{"formula": "tetragonal GeP", "sg": "I4mm", "case": "(100) surface, ending in GeP over GeP", "xc": "r²SCAN", "shift of the outer P atoms toward the vacuum, relative to the slab midplane [Å]": 0.04, "shift of the outer Ge atoms toward the vacuum, relative to the slab midplane [Å]": 0.20}